First-principles data

| compound | space group | functional | result |
|---|---|---|---|
| tetrahedrite Cu12Sb4S13 | - | optB88-vdW | volume of the unit cell 1123 Å³; number of atoms in the cell 58; volume per atom 19.36 Å³ |
| tetragonal silicon disulfide | - | PBEsol | volume of the unit cell (12 atoms) 259.9 Å³; volume per atom 21.66 Å³ |
| CrNiSb2 | P-3m1 | r2SCAN | volume of the unit cell 76.88 Å³; number of formula units Z 1 |
| Na2Ni2O4I | Cm | r2SCAN | volume of the unit cell (Z = 4) 543.2 Å³ |
| ordered Ga0.75Al0.25As | I-42m | LDA | volume of the unit cell 357.5 Å³; number of atoms in the cell 16 |
| Nb4Pd | Fmmm | r2SCAN | volume of the unit cell 345.8 Å³; number of atoms in the cell 20 |
| Zn2PBr | R-3m | r2SCAN | volume of the unit cell (hexagonal axes, Z = 3) 230.6 Å³ |
| LuFe2O4 | R-3m | rVV10 | volume of the unit cell (hexagonal axes, Z = 3) 260.4 Å³ |
| Ir3Pb | Pm-3m | rev-vdW-DF2 | volume of the unit cell (Z = 1) 66.52 Å³ |
| CaGaAlSe4 | I-4 | HSE06 | volume of the unit cell (14 atoms) 379.8 Å³ |
| Cd2Zn4SSe5 | Cm | r2SCAN | volume of the unit cell 578.3 Å³; number of atoms in the cell 24; volume per atom 24.10 Å³ |
| Zr3PtB3 | Amm2 | r2SCAN | volume of the unit cell (28 atoms) 378.6 Å³ |
| Ag3Sn | I4/mmm | r²SCAN+D3(BJ)-ATM | volume of the unit cell 148.6 Å³; number of formula units Z 2; volume per atom 18.58 Å³ |
| SnSiC2 | P-4m2 | MACE-MPA-0 (machine-learned potential) | volume of the unit cell 53.16 Å³; number of atoms in the cell 4 |
| Lu3Bi2SbO6 | C2/m | optPBE-vdW | volume of the unit cell 429.4 Å³; number of formula units Z 2; volume per atom 17.89 Å³ |
| Li4Tb3ErS8 | R-3m | r2SCAN | volume of the unit cell (hexagonal axes, 48 atoms) 980.6 Å³; volume per atom 20.43 Å³ |
| Ce6IrO12 | R-3 | PBEsol | volume of the unit cell (hexagonal axes) 813.9 Å³; number of formula units Z 3 |
| Hf2SSe3 | Pm | r²SCAN+D3(BJ) | volume of the unit cell 146.5 Å³; number of formula units Z 1 |
| Ti5In | P-62m | PBEsol | volume of the unit cell (6 atoms) 103.9 Å³ |
| Ga2AlP2Sb | P3m1 | PET-OMAD-S (machine-learned potential) | volume of the unit cell 136.5 Å³; number of atoms in the cell 6 |
| CsAuO | I4/mmm | PBEsol | volume of the unit cell 625.7 Å³; number of atoms in the cell 24 |
| silicon-III | - | PBEsol | volume of the unit cell 291.4 Å³; number of atoms in the cell 16; volume per atom 18.21 Å³ |
| CaRh2O4 | Pnma | r²SCAN+rVV10 | volume of the unit cell (Z = 4) 300.2 Å³ |
| Ti2MoCN2 | Imm2 | PBEsol | volume of the unit cell (12 atoms) 115.7 Å³; volume per atom 9.645 Å³ |